Hf3ZrS5Te3 (P3m1), +2.4% biaxial strain in the (0001) plane / r2SCAN+D3(BJ) (remark: doubtful: the gap is so narrow that the bands may be crossed or inverted) / computed smallest valence-to-conduction band gap at the same k-point: 0.422 eV
Zr6ZnN3 (P21/m), (30-1) facet / DFT (r2SCAN) / E_surf: 1.70 J m-2
SnMgAg2Se4 (I-42m) / r2SCAN with spin–orbit coupling (remark: The undoped crystal's own electrons and holes change the coefficient by 10 μV/K or more up to 10¹⁸ per cm³ at 600 K and up to 10¹⁹ at 900 K, and the second set's often at heavier doping and lower temperature too. Those values, of which some even have their sign reversed, hang on the gap, and on giving electrons and holes the same relaxation time. r2SCAN usually makes a gap too narrow. HSE06 gives these bands a gap of 0.97 eV) / intrinsic a-axis thermopower at 300 K: -558 μV/K / intrinsic a-axis thermopower at 600 K: -266 μV/K / intrinsic a-axis thermopower at 900 K: -165 μV/K / intrinsic S_cc(300 K): -540 μV/K / intrinsic S_cc(600 K): -274 μV/K / intrinsic S_cc(900 K): -194 μV/K
CsLiPbSe2 (C2/m) / DFT-PBEsol / computed smallest valence-to-conduction band gap at the same k-point: 1.658 eV
Pt2Mg (Cmcm) / DFT (r2SCAN) / Pt 5d contribution to N(E_F) in states per eV per Pt atom: 0.46
HfZrMoPt (P4mm) / DFT (r2SCAN) / imaginary part of the interband dielectric function at 3 eV: 18 / imaginary part of the interband dielectric function at 5 eV: 12
Tl2TeSe2 (C2/c) / r2SCAN+rVV10 / barycentre of the filled part of the Te 5p band referenced to the valence band edge E_v: -2.11 eV / Se 4p orbital occupancy per atom: 4.2 / barycentre of the filled part of the Se 4p band referenced to the valence band edge E_v: -2.81 eV
AgSr2LiO4 (P4/mmm), neutral V_Sr center, 32-atom cell / MS-PBEl / total spin moment m_s of the cell: 2.001 Bohr magnetons / highest spin moment of any atom: 0.130 Bohr magnetons
NbBa2N3 (C2/c) / DFT (r2SCAN) / relative change in cell parameter a (%) for a relative volume change of 1%: 0.38 / axial strain ε_b (%) at a volume strain of 1%: 0.32 / linear strain along c (%) per 1% increase in volume: 0.30
Ga5Co4Mn (P4/mmm), (101) facet, terminated by CoGa over CoGa and MnGa / DFT (r2SCAN) / shift of the outer Ga atoms toward the vacuum, relative to the slab midplane: 0.03 Å / shift of the outer Co atoms toward the vacuum, relative to the slab midplane: -0.07 Å
ZnAu2AgBa (I-4m2) / DFT (r2SCAN) / Zn 3d orbital occupancy per atom: 10 / normalized first moment of the occupied Zn 3d projected density of states about E_F: -7.45 eV
CoWP2 (P63/mmc), (0001) facet, terminated by Co over P / DFT (r2SCAN) / WF: 4.42 eV
Au6LaBa2 (P6/mmm) / DFT (r2SCAN) / Ba 5d contribution to N(E_F) in states per eV per Ba atom: 0.63 / La 5d contribution to N(E_F) in states per eV per La atom: 1.46 / La 4f contribution to N(E_F) in states per eV per La atom: 0.21 / Au 5d contribution to N(E_F) in states per eV per Au atom: 0.055
AuOs2Y3 (P4/mmm) / DFT-PBEsol / compression modulus: 121 GPa
C2H8I3N (Pccn) / r2SCAN+rVV10 / V_zz at the C nucleus: 4.20 ×10²¹ V/m² / EFG asymmetry parameter η at the C site: 0.01 / V_zz at the N nucleus: 1.34 ×10²¹ V/m² / EFG asymmetry parameter η at the N site: 0.84 / N NQCC (absolute value): 0.662 MHz / max. NQR freq. (N): 0.636 MHz
β-Al1.25Ga0.75O3/β-Al0.5Ga1.5O3 on β-Al1.25Ga0.75O3(010) / a dielectric-dependent hybrid with spin–orbit coupling / CBO (β-Al0.5Ga1.5O3 relative to β-Al1.25Ga0.75O3): -0.875 eV / computed E_g(β-Al1.25Ga0.75O3): 6.737 eV / computed E_g(β-Al0.5Ga1.5O3): 5.708 eV